DFT results

Formula	Symmetry	Method	Remark	Result
GdRaB12	P4/mmm	r2SCAN meta-GGA	-	total spin moment 0.00 μB/formula unit
Li3MgNbO5	P-1	r2SCAN meta-GGA	-	total spin moment per formula unit 0.00 μB
LaZrIr	Cmcm	r2SCAN meta-GGA	-	magnetic moment 0.00 μB/formula unit
Tc2ThB2	Fddd	r2SCAN meta-GGA	the magnetic order is undecided	net moment per formula unit 0.51 μB
CaCu5-type Ir5Th	-	DFT (PBE)	-	magnetic moment 0.00 μB/formula unit
Ga4O5	Pmm2	r2SCAN meta-GGA	-	total spin moment 0.00 μB/formula unit
ScFe2	Fd-3m	r2SCAN meta-GGA	-	magnetic moment 3.15 μB/formula unit
Sm2BiO2	I4/mmm	r²SCAN+rVV10	4f moments left out	net moment 0.00 μB/formula unit
Pb4CdSe5	R-3m	r²SCAN+rVV10	-	net moment 0.00 μB/formula unit
GaTiCo2	Fm-3m	DFT (PBE)	-	net magnetic moment 1.0 μB per formula unit
SnTiRh2	Fm-3m	r2SCAN meta-GGA	the magnetic order is undecided	magnetic moment 0.99 μB per formula unit
Zr8Mo4O49P8	P1	r²SCAN+U	-	total magnetic moment 0.00 μB per formula unit